Simulation summary

When K₃(CO₃)F (R3̄c, rhombohedral) is calculated with DFT (r2SCAN), the B/G ratio is 2.20, the v_l is 4.67 km s⁻¹, the transverse sound velocity is 2.49 km s⁻¹, the average speed of sound is 2.78 km s⁻¹, the Debye temperature T_D is 328 K and the minimal lattice thermal conductivity (k_min) is 0.85 W m-1 K-1.
When ScSbF₆ (Pc, monoclinic) is calculated with r²SCAN+rVV10, the density ρ is 4.35 g/cm3, the energy above the convex hull of competing phases is 74 meV/atom and the E_coh is 4.86 eV atom⁻¹.
When a film of NbCrN on Si(100) is calculated with r²SCAN with HSE06 band edges (remark: this method failed its lab check), the Schottky barrier Φ_n is 0.58 eV and the Schottky barrier Φ_p is 0.53 eV.
When LaPtCl (R3̄m, rhombohedral) is calculated with r²SCAN+rVV10, the smallest platinum–platinum separation d_min is 2.68 Å, the La–Pt nearest-neighbor distance is 2.94 Å and the La–Cl nearest-neighbor distance is 2.98 Å.
We ran r²SCAN+rVV10 on C₁₀H₁₁CoNO₈ (P2₁, monoclinic) and found that its energy above the convex hull is 137 meV/atom, its E_coh is 5.01 eV atom⁻¹ and its density ρ is 2.06 g/cm3.
We ran DFT (r2SCAN) on Ca₄AgAu₃ (Pmm2, orthorhombic) and found that its elastic constant C11 is 57.1 GPa, its elastic constant C12 is 38.6 GPa, its elastic constant C13 is 37.3 GPa, its elastic constant C22 is 76.6 GPa, its elastic constant C23 is 44.7 GPa and its elastic constant C33 is 74.0 GPa.
When scheelite-type CaMoO₄ is calculated with DFT (r2SCAN) (remark: of the electrons alone, at long wavelengths), the index of refraction (n) is 1.93 and the birefringence δ is 0.00282. Measurements on CaMoO4 (I41/a) find a refractive index of 1.974 (powellite, tetragonal, at 589 nm) and a size of the birefringence of 0.011 (powellite, at 589 nm).
When Ni12ZnB5 (Immm) is calculated with DFT (r2SCAN), the Re(ε) at 633 nm is -6.9 and the imaginary dielectric function ε_2(633 nm) is 22.